First-principles data

## body-centered cubic vanadium metal
r2SCAN+rVV10 results
unit cell volume (2 atoms): 26.32 Å³
volume per atom: 13.16 Å³

## InScO$_{3}$ in R32, #155
PBE results
conventional cell volume (hexagonal axes, 30 atoms): 382.4 Å³

## tungsten digermanide in P6$_{2}$22, #180
SCAN results
volume of the unit cell: 133.2 Å³
number of atoms in the cell: 9

## sodium titanium disulfide in P$\bar{3}$m1, #164
PBEsol results
conventional cell volume: 70.36 Å³
number of formula units Z: 1
volume per atom: 17.59 Å³